DFT results

crystal  symmetry  functional  total magnetic moment per formula unit [μB]
MgMnGe2O6  C2/c, #15  PBE+U  0.00